Simulation summary

With r2SCAN with hybrid band edges, we obtain for the a-Ca0.8Ta0.2O1.3/GaN interface (remark: a learned potential made the glass; this method failed a lab check: barrier for electrons) an electron injection barrier of 1.657 eV.

With an estimate of Ce³⁺'s light (r2SCAN+U ΔSCF and a learned potential's force constants), we obtain for yavapaiite-type BaGeO8P2 an estimated Stokes shift of the Ce³⁺ emission of 0.06 eV and an estimated FWHM of each of the two Ce³⁺ emission bands at room temperature of 98 meV.

With GGA-PBEsol, we obtain for C2Nb2Ti [#166] a frequency of the lowest Γ-point optical mode (negative values denote imaginary frequencies) of 124.9 cm^-1, an ab-plane electron-phonon resistivity at room temperature of 24.07 μΩ·cm, a phonon contribution to the c-axis resistivity at room temperature of 27.29 μΩ·cm, an electron-phonon coupling parameter of 0.207 and a mean free path of electrons at room temperature of 11.97 nm.

With r2SCAN+U, we obtain for Li5O9P2V [#72] an n-type DOS effective mass of 9.5 mₑ, a Nc at room temperature of 7.4e+20 per cm³, an energy distance to the next-lowest conduction band with the same spin orientation of 0.00 eV, an energy separation to the opposite-spin conduction band minimum of 1.21 eV, a hole mass of 3.9 mₑ and a valence-band density-of-states effective mass of 8.8 mₑ.

With r²SCAN, we obtain for GaGe4La4Ni2 [#12] a product of resistivity and electron mean free path along the least favourable axis of 44.3 ×10⁻¹⁶ Ω m².

With r²SCAN, we obtain for Mg3MnN6Ta2 [#12] a closest Ta–N contact distance of 1.97 Å, a closest Mg–N contact distance of 2.17 Å and a closest Mn–N contact distance of 2.21 Å.

Calculations on IrPt6Rh [#12] with r²SCAN yield a site-projected magnetic moment of Rh of 0.87 Bohr magnetons and a site-projected magnetic moment of Ir of 0.39 Bohr magnetons.

Calculations on substitutional C on the Zr site (C_Zr) in ferroelectric orthorhombic zirconium dioxide with DD-RSH-CAM yield a ZPL position for electron capture by a center of charge +1 of 4.74 eV, a reorganisation energy λ for electron capture by a centre of charge +1 of 1.47 eV, an average phonon energy for electron capture in charge state +1 of 57 meV, a Huang–Rhys factor S (lower bound, electron capture, q = +1) of 25.6, a classical NMP barrier (e⁻ capture, initial charge state +1) of 1.83 eV and a PL peak position for radiative electron capture by the +1 charge state of 3.28 eV.

With r²SCAN, we obtain for Ag2Al6Ga [#71] an electronic density of states at the Fermi level N(EF) of 0.37 per eV per atom.

With r²SCAN, we obtain for Mn2Pt3Zn [P4/mmm] an average volume of manganese atoms by Bader partitioning of 10.2 Å3, an average volume of platinum atoms by Bader partitioning of 18.8 Å3 and an average volume of zinc atoms by Bader partitioning of 10.2 Å3.

Calculations on ZrNb3C3 [R3m] (at 4.5 GPa) with HSE03 (remark: doubtful: the average over energy may be far from the value at the Fermi level itself, and can even change the other way) yield a density of electronic states g(E) within roughly 0.2 eV on either side of the Fermi level of 0.584 states/eV per atom.

With r²SCAN, we obtain for Ga3SiY3 [#44] a root mean square Fermi velocity of 4.48 10⁵ m/s, an ωp (E ∥ a) of 3.87 eV, a ħω_p,b of 2.91 eV and an intraband plasma frequency for c-axis polarisation of 2.74 eV.